Simulation summary

formula, space group, case, functional, result
GaV2, -, "(110) film, thickness ≈ 11 Å", GGA-PBEsol, mean density of states in a window of roughly ±0.2 eV centred on EF 1.018 states/eV per atom; spin polarisation near the Fermi level -11.59 %; maximum local spin moment 0.967 Bohr magnetons
Cu2InRh, No. 25, lattice parameters set to RhAgCu2 values, WC, mean density of states in a window of roughly ±0.2 eV centred on EF 0.499 states/eV per atom
MnCo3Pt2Ni2, P-4m2, at 12 GPa, r²SCAN+rVV10, mean density of states in a window of roughly ±0.2 eV centred on EF 0.545 states/eV per atom; spin polarisation near the Fermi level -49.84 %; maximum local spin moment 3.658 Bohr magnetons
Zr2OS, P63/mmc, -, HSE, mean density of states in a window of roughly ±0.2 eV centred on EF 0.284 states/eV per atom
3R-Ta2CS2, R-3m, +2% biaxial strain in the (0001) plane, LDA, mean density of states in a window of roughly ±0.2 eV centred on EF 0.296 states/eV per atom
ZnCuPdLa, No. 160, -, WC, mean density of states in a window of roughly ±0.2 eV centred on EF 0.631 states/eV per atom; mean carrier speed at the Fermi energy 4.802 10⁵ m/s
SnPtLaSi, No. 63, lattice parameters set to LaPtGeSi values, optB88-vdW, mean density of states in a window of roughly ±0.2 eV centred on EF 0.341 states/eV per atom
Pd2RhSc, No. 123, -, HSE, mean density of states in a window of roughly ±0.2 eV centred on EF 0.744 states/eV per atom; mean carrier speed at the Fermi energy 4.327 10⁵ m/s; isotropic shear modulus μ (Hill approximation) 69.40 GPa; Hill Young's modulus EH 183.1 GPa; single-crystal elastic constant C11 231.1 GPa; single-crystal elastic constant C12 136.8 GPa
Ru3HfSi4, No. 6, -, GGA-PBEsol, mean density of states in a window of roughly ±0.2 eV centred on EF 0.288 states/eV per atom
ZnCu2Mg4, No. 166, "(0001) surface, 21.1 Å thick", LDA, mean density of states in a window of roughly ±0.2 eV centred on EF 0.360 states/eV per atom
MoTiN, No. 129, -, HISS, mean density of states in a window of roughly ±0.2 eV centred on EF 0.341 states/eV per atom
AlIn4N3As2, No. 8, [010] axis strained uniaxially by -2%, HSE, "mean density of states in a window of roughly ±0.2 eV centred on EF 0.060 states/eV per atom; ΔE vs. the undeformed cell 2.839 meV/atom; uniaxial stress (+ tensile, − compressive) -2.379 GPa"
Sc2PBi, No. 194, -, SCAN, mean density of states in a window of roughly ±0.2 eV centred on EF 0.484 states/eV per atom
CuAuScMg, No. 216, lattice parameters set to MgScIrCu values, GGA-PBEsol, mean density of states in a window of roughly ±0.2 eV centred on EF 0.521 states/eV per atom; mean carrier speed at the Fermi energy 6.130 10⁵ m/s; Drude plasma energy ħω_p averaged over directions 5.899 eV; ρ0λ averaged over transport directions 9.285 10⁻¹⁶ Ω m²
AlRuNb4N2, No. 187, -, TM, mean density of states in a window of roughly ±0.2 eV centred on EF 0.517 states/eV per atom
GaSrN, No. 129, "(110) surface, 10.7 Å thick", r²SCAN, mean density of states in a window of roughly ±0.2 eV centred on EF 0.197 states/eV per atom